{"compound": "MgZnTeSe", "space_group": "R3m, #160", "method": "r2SCAN+rVV10", "volume of the unit cell (hexagonal axes) [Å³]": 327.6, "number of formula units Z": 3}
{"compound": "KCaUBr₆", "space_group": "P-31c, #163", "method": "r2SCAN+U", "volume of the unit cell (Z = 2) [Å³]": 690.8, "volume per atom [Å³]": 38.38}
{"compound": "LaAgSi", "space_group": "I-4m2, #119", "method": "vdW-DF2", "volume of the unit cell [Å³]": 311.2, "number of formula units Z": 4}
{"compound": "Ag2ZnSnSeTe3", "space_group": "Cm", "method": "DFT (PBEsol)", "volume of the unit cell (16 atoms) [Å³]": 475.8}
{"compound": "SrPb₂SnTe₄", "space_group": "P2/m, #10", "method": "hybrid DFT (HSE06)", "volume of the unit cell (Z = 1) [Å³]": 279.1}
{"compound": "BiSb3STe5", "space_group": "Pm", "method": "r2SCAN+D3(BJ)", "volume of the unit cell (10 atoms) [Å³]": 320.6}
{"compound": "GeSi7", "space_group": "R3m", "method": "GFN1-xTB (tight binding)", "volume of the unit cell (hexagonal axes) [Å³]": 533.6, "number of formula units Z": 3}
{"compound": "double perovskite CaHe₂ZrF₆", "method": "hybrid DFT (HSE06)", "volume of the unit cell [Å³]": 627.6, "number of formula units Z": 4, "volume per atom [Å³]": 15.69}
{"compound": "VAu₃", "space_group": "Pm-3m, #221", "method": "DFT (r2SCAN)", "volume of the unit cell (Z = 1) [Å³]": 68.42}
{"compound": "GaAl₂P₂As", "space_group": "P3m1, #156", "method": "MS2", "volume of the unit cell [Å³]": 128.2, "number of formula units Z": 1}
{"compound": "C15 TaV2", "space_group": "Fd-3m", "method": "revTPSS", "volume of the unit cell [Å³]": 352.8, "number of atoms in the cell": 24}
{"compound": "RbK₂BN₂", "space_group": "I4/mmm, #139", "method": "DFT (r2SCAN)", "volume of the unit cell [Å³]": 243.5, "number of atoms in the cell": 12, "volume per atom [Å³]": 20.29}
{"compound": "HfTa", "space_group": "C2/m, #12", "method": "DFT (PBEsol)", "volume of the unit cell [Å³]": 233.1, "number of formula units Z": 6, "volume per atom [Å³]": 19.43}
{"compound": "GdCu₂", "space_group": "Fd-3m, #227", "method": "DFT (PBEsol)", "volume of the unit cell (24 atoms) [Å³]": 396.5}
{"compound": "CsTa₈Si₂Te₈", "space_group": "P422, #89", "method": "DFT (r2SCAN)", "volume of the unit cell [Å³]": 539.6, "number of atoms in the cell": 19, "volume per atom [Å³]": 28.40}
{"compound": "Al₂CrO₄", "space_group": "Imma, #74", "method": "DFT (r2SCAN)", "volume of the unit cell (Z = 4) [Å³]": 271.9}
{"compound": "LaRh₂NiB", "space_group": "P4/mmm, #123", "method": "DFT (PBEsol)", "volume of the unit cell (Z = 1) [Å³]": 72.39}
{"compound": "BeCd₃SeTe₃", "space_group": "P3m1, #156", "method": "PET-OMAD-S+D3(BJ) (machine-learned potential)", "volume of the unit cell (Z = 1) [Å³]": 227.8}
{"compound": "ZrTa₄", "space_group": "Fmmm, #69", "method": "DFT (PBEsol)", "volume of the unit cell [Å³]": 368.1, "number of formula units Z": 4, "volume per atom [Å³]": 18.41}
{"compound": "Ca₃Pd₇Sb₄", "space_group": "C2/m, #12", "method": "DFT (r2SCAN)", "volume of the unit cell (28 atoms) [Å³]": 574.6}
{"compound": "La₂RhCuSb₄", "space_group": "P-4m2, #115", "method": "PET-OMat-S (machine-learned potential)", "volume of the unit cell (Z = 1) [Å³]": 203.2, "volume per atom [Å³]": 25.40}
{"compound": "CsCl-type MgEr", "method": "PBEsol+U", "remark": "doubtful", "volume of the unit cell (2 atoms) [Å³]": 51.76, "volume per atom [Å³]": 25.88}
{"compound": "elemental tin", "space_group": "Pm-3m, #221", "method": "LDA+SOC", "volume of the unit cell [Å³]": 27.40, "number of atoms in the cell": 1}
{"compound": "Hg₂ZnTe₃", "space_group": "I-4m2, #119", "method": "hybrid DFT (HSE06)", "volume of the unit cell [Å³]": 397.5, "number of formula units Z": 2}